## B3N2P (space group I-4m2), +1.5% uniaxial strain along [100]
GFN1-xTB (tight binding) results
lowest zone-centre optic mode frequency (negative when imaginary): 327.7 cm^-1

## Zr₃GeO₈ (space group C2/m)
PBEsol results
lowest zone-centre optic mode frequency (negative when imaginary): 51.02 cm^-1
orientationally averaged electronic relative permittivity εr,∞: 5.106
directionally averaged long-wavelength refractive index: 2.260

## Ga2Al3P3Sb2 (space group R3m)
PBEsol results
lowest zone-centre optic mode frequency (negative when imaginary): 36.85 cm^-1

## BiInSe3 (space group R3m), at 3 GPa
r²SCAN+D3(BJ) results
lowest zone-centre optic mode frequency (negative when imaginary): 48.25 cm^-1

## Ga₅AsSb₄ (space group R3m)
r2SCAN results
remark: metallic, and in good metals electrons carry most of the heat; the lattice part leaves out scattering by electrons, so may be too high
lowest zone-centre optic mode frequency (negative when imaginary): 35.97 cm^-1
mean κ_lat (T = 300 K): 20.98 W/m·K
phonon thermal conductivity perpendicular to the c-axis at room temperature: 22.38 W/m·K
mean phonon thermal conductivity κph at room temperature, excluding phonon-isotope scattering: 21.40 W/m·K

## Cu₅Sn (space group C2/m), on the lattice of Pt5Sn
r2SCAN results
lowest zone-centre optic mode frequency (negative when imaginary): 13.05 cm^-1

## Al₃P₂As (space group Imm2)
LDA results
lowest zone-centre optic mode frequency (negative when imaginary): 107.5 cm^-1

## Ta₂Si (space group I4/mcm), +3% biaxial strain in the (001) plane, other dimensions held
PET-OMAD-S (machine-learned potential) results
lowest zone-centre optic mode frequency (negative when imaginary): 87.22 cm^-1

## VFe₄ (space group I4/mmm)
r2SCAN results
remark: doubtful
lowest zone-centre optic mode frequency (negative when imaginary): 163.9 cm^-1

## Mg2CdHgZnTe5 (space group Cm)
r2SCAN results
lowest zone-centre optic mode frequency (negative when imaginary): 25.31 cm^-1

## Hf₃TiRh₄P₄ (space group P4̄3m)
PBEsol results
lowest zone-centre optic mode frequency (negative when imaginary): 109.7 cm^-1
birefringence Δn (ne − no): 0.000

## AgGaSe₂ (space group R3̄m), on the lattice of AgInSe2
r2SCAN results
lowest zone-centre optic mode frequency (negative when imaginary): -38.01 cm^-1